Calculated properties

crystal	space group	theory	remark	theoretical reach of empty surface states into the gap [eV]	theoretical reach of filled surface states into the gap [eV]	theoretical part of the gap that surface states fill [eV]
Ca3Al2O6	I4/mmm	a search for surface states (r²SCAN)	may differ on a face or cut of like energy	0.04	0.00	0.04